Computed values

Formula & Symmetry & Method & Remark & Result \\
\hline
AgNiO₂ & P-4m2 & PET-OMat-S (machine-learned potential) & - & unit cell volume (8 atoms) 101.7 Å³ \\
NbMnAuSnSi & P2₁/m & r2SCAN & - & cell volume (20 atoms) 358.0 Å³ \\
Rb2Li3MnS4 & Ibam & r2SCAN & - & unit cell volume (40 atoms) 894.0 Å³ \\
MnGa4 & Im-3m & r²SCAN+rVV10 & not the ground state & unit-cell volume 168.9 Å³; number of formula units Z 2; volume per atom 16.89 Å³ \\